Simulation summary

Crystal  Space group  Functional  Result
Cd4STe3  Pmn21  vdW-DF-C09  unit-cell volume 510.9 Å³; number of atoms in the cell 16
PdSeIBr  P-1  r²SCAN+rVV10  unit-cell volume (Z = 2) 220.6 Å³
NbO  P4/nmm, tetragonal  DFT (PBEsol)  unit-cell volume (Z = 2) 45.46 Å³
HfIn  P2₁/m, monoclinic  MACE-MPA-0 (machine-learned potential)  unit-cell volume 87.17 Å³; number of formula units Z 2; volume per atom 21.79 Å³